Compound; Space group; Functional; Result
RbAu4In6; P-6m2; r2SCAN meta-GGA; "plasma energy ħω_p 5.15 eV; Fermi-surface rms average of v_F 9.16 ×10⁵ m/s; resistivity–mean free path product (ρλ) 17.6 ×10⁻¹⁶ Ω m²; minimum unscreened plasma frequency 4.47 eV; ω_p,max 6.28 eV; resistivity × MFP along the best axis 12.3 ×10⁻¹⁶ Ω m²"
LaEu2PdPt2Pb3; Amm2; r2SCAN meta-GGA; "plasma energy ħω_p 2.36 eV; Fermi-surface rms average of v_F 2.42 ×10⁵ m/s; resistivity–mean free path product (ρλ) 25.2 ×10⁻¹⁶ Ω m²; minimum unscreened plasma frequency 1.75 eV; ω_p,max 3.22 eV; resistivity × MFP along the best axis 14.7 ×10⁻¹⁶ Ω m²"
Li4MnBr6F; F-43m; r2SCAN+U+rVV10; "plasma energy ħω_p 0.95 eV; Fermi-surface rms average of v_F 1.48 ×10⁵ m/s; resistivity–mean free path product (ρλ) 97.7 ×10⁻¹⁶ Ω m²; current spin polarisation P 100 %"
Y2AuGe; Amm2; r2SCAN meta-GGA; "plasma energy ħω_p 2.76 eV; Fermi-surface rms average of v_F 4.77 ×10⁵ m/s; resistivity–mean free path product (ρλ) 32.4 ×10⁻¹⁶ Ω m²; minimum unscreened plasma frequency 1.88 eV; ω_p,max 3.95 eV; resistivity × MFP along the best axis 17.5 ×10⁻¹⁶ Ω m²"
Zn3Ga; Pm-3m; r2SCAN meta-GGA; "plasma energy ħω_p 11.48 eV; Fermi-surface rms average of v_F 16.5 ×10⁵ m/s; resistivity–mean free path product (ρλ) 6.28 ×10⁻¹⁶ Ω m²"
LaCo2Ga5; Immm; r2SCAN meta-GGA; "plasma energy ħω_p 3.15 eV; Fermi-surface rms average of v_F 3.58 ×10⁵ m/s; resistivity–mean free path product (ρλ) 19.1 ×10⁻¹⁶ Ω m²; minimum unscreened plasma frequency 2.76 eV; ω_p,max 3.33 eV; resistivity × MFP along the best axis 16.8 ×10⁻¹⁶ Ω m²"
Ni6InBi; P4/mmm; r2SCAN meta-GGA; "plasma energy ħω_p 2.13 eV; Fermi-surface rms average of v_F 1.99 ×10⁵ m/s; resistivity–mean free path product (ρλ) 26.2 ×10⁻¹⁶ Ω m²; minimum unscreened plasma frequency 2.03 eV; ω_p,max 2.18 eV; resistivity × MFP along the best axis 25.3 ×10⁻¹⁶ Ω m²"
VFeRuZn; F-43m; r2SCAN meta-GGA; "plasma energy ħω_p 2.32 eV; Fermi-surface rms average of v_F 1.73 ×10⁵ m/s; resistivity–mean free path product (ρλ) 18.9 ×10⁻¹⁶ Ω m²"
Sr2Mg2Al15; R-3m; r2SCAN meta-GGA; "plasma energy ħω_p 4.94 eV; Fermi-surface rms average of v_F 6.80 ×10⁵ m/s; resistivity–mean free path product (ρλ) 14.9 ×10⁻¹⁶ Ω m²; minimum unscreened plasma frequency 4.68 eV; ω_p,max 5.42 eV; resistivity × MFP along the best axis 12.9 ×10⁻¹⁶ Ω m²"
ScAu4Al3; R-3m; r2SCAN meta-GGA; "plasma energy ħω_p 5.66 eV; Fermi-surface rms average of v_F 7.40 ×10⁵ m/s; resistivity–mean free path product (ρλ) 12.2 ×10⁻¹⁶ Ω m²; minimum unscreened plasma frequency 5.52 eV; ω_p,max 5.93 eV; resistivity × MFP along the best axis 11.7 ×10⁻¹⁶ Ω m²"
Ti10Sn3Sb3; P-62m; r2SCAN meta-GGA; "plasma energy ħω_p 1.85 eV; Fermi-surface rms average of v_F 2.26 ×10⁵ m/s; resistivity–mean free path product (ρλ) 34.8 ×10⁻¹⁶ Ω m²; minimum unscreened plasma frequency 1.36 eV; ω_p,max 2.56 eV; resistivity × MFP along the best axis 19.2 ×10⁻¹⁶ Ω m²"
Ag8AuF6; P-3; r2SCAN meta-GGA; "plasma energy ħω_p 2.72 eV; Fermi-surface rms average of v_F 6.22 ×10⁵ m/s; resistivity–mean free path product (ρλ) 42.1 ×10⁻¹⁶ Ω m²; minimum unscreened plasma frequency 0.38 eV; ω_p,max 3.31 eV; resistivity × MFP along the best axis 28.3 ×10⁻¹⁶ Ω m²"
NbMnPt6; P4/mmm; r2SCAN meta-GGA; "plasma energy ħω_p 3.45 eV; Fermi-surface rms average of v_F 3.77 ×10⁵ m/s; resistivity–mean free path product (ρλ) 17.8 ×10⁻¹⁶ Ω m²; minimum unscreened plasma frequency 3.18 eV; ω_p,max 3.58 eV; resistivity × MFP along the best axis 17.1 ×10⁻¹⁶ Ω m²"
NiBi2; Pnma; r2SCAN+rVV10; "plasma energy ħω_p 3.95 eV; Fermi-surface rms average of v_F 5.58 ×10⁵ m/s; resistivity–mean free path product (ρλ) 18.5 ×10⁻¹⁶ Ω m²; minimum unscreened plasma frequency 2.97 eV; ω_p,max 4.43 eV; resistivity × MFP along the best axis 14.9 ×10⁻¹⁶ Ω m²"
SrRu2GeP; I4mm; r2SCAN meta-GGA; "plasma energy ħω_p 3.95 eV; Fermi-surface rms average of v_F 5.08 ×10⁵ m/s; resistivity–mean free path product (ρλ) 16.6 ×10⁻¹⁶ Ω m²; minimum unscreened plasma frequency 3.62 eV; ω_p,max 4.53 eV; resistivity × MFP along the best axis 13.0 ×10⁻¹⁶ Ω m²"
NiPt2Cu2; C2/m; r2SCAN meta-GGA; "plasma energy ħω_p 4.53 eV; Fermi-surface rms average of v_F 4.17 ×10⁵ m/s; resistivity–mean free path product (ρλ) 12.2 ×10⁻¹⁶ Ω m²; minimum unscreened plasma frequency 4.32 eV; ω_p,max 4.71 eV; resistivity × MFP along the best axis 11.1 ×10⁻¹⁶ Ω m²"
La3Sc2Mg3; Immm; r2SCAN meta-GGA; "plasma energy ħω_p 2.02 eV; Fermi-surface rms average of v_F 1.99 ×10⁵ m/s; resistivity–mean free path product (ρλ) 26.5 ×10⁻¹⁶ Ω m²; minimum unscreened plasma frequency 0.84 eV; ω_p,max 2.50 eV; resistivity × MFP along the best axis 18.7 ×10⁻¹⁶ Ω m²"
Cm4SiS3; I4/mmm; r2SCAN meta-GGA; "plasma energy ħω_p 3.11 eV; Fermi-surface rms average of v_F 4.85 ×10⁵ m/s; resistivity–mean free path product (ρλ) 26.4 ×10⁻¹⁶ Ω m²; minimum unscreened plasma frequency 3.10 eV; ω_p,max 3.12 eV; resistivity × MFP along the best axis 24.6 ×10⁻¹⁶ Ω m²"
Ca2MoNi3P4; P-4m2; r2SCAN meta-GGA; "plasma energy ħω_p 2.87 eV; Fermi-surface rms average of v_F 4.10 ×10⁵ m/s; resistivity–mean free path product (ρλ) 26.9 ×10⁻¹⁶ Ω m²; minimum unscreened plasma frequency 1.55 eV; ω_p,max 3.34 eV; resistivity × MFP along the best axis 20.7 ×10⁻¹⁶ Ω m²"
Co2Rh4Ir5; C2/m; r2SCAN meta-GGA; "plasma energy ħω_p 4.49 eV; Fermi-surface rms average of v_F 3.14 ×10⁵ m/s; resistivity–mean free path product (ρλ) 8.65 ×10⁻¹⁶ Ω m²; minimum unscreened plasma frequency 2.88 eV; ω_p,max 6.43 eV; resistivity × MFP along the best axis 4.73 ×10⁻¹⁶ Ω m²"
K4IrH6; Im-3m; r2SCAN meta-GGA; "plasma energy ħω_p 2.07 eV; Fermi-surface rms average of v_F 4.12 ×10⁵ m/s; resistivity–mean free path product (ρλ) 48.9 ×10⁻¹⁶ Ω m²"
FeCoSi2; P2_1; r2SCAN meta-GGA; "plasma energy ħω_p 1.00 eV; Fermi-surface rms average of v_F 1.68 ×10⁵ m/s; resistivity–mean free path product (ρλ) 102 ×10⁻¹⁶ Ω m²; minimum unscreened plasma frequency 0.85 eV; ω_p,max 1.10 eV; resistivity × MFP along the best axis 70.1 ×10⁻¹⁶ Ω m²"
Li5URh6; Cmmm; r2SCAN meta-GGA; "plasma energy ħω_p 4.76 eV; Fermi-surface rms average of v_F 4.96 ×10⁵ m/s; resistivity–mean free path product (ρλ) 11.1 ×10⁻¹⁶ Ω m²; minimum unscreened plasma frequency 4.72 eV; ω_p,max 4.80 eV; resistivity × MFP along the best axis 11.0 ×10⁻¹⁶ Ω m²"
GaAl; P-1; r2SCAN meta-GGA; "plasma energy ħω_p 11.65 eV; Fermi-surface rms average of v_F 15.4 ×10⁵ m/s; resistivity–mean free path product (ρλ) 5.83 ×10⁻¹⁶ Ω m²; minimum unscreened plasma frequency 11.13 eV; ω_p,max 12.15 eV; resistivity × MFP along the best axis 5.42 ×10⁻¹⁶ Ω m²"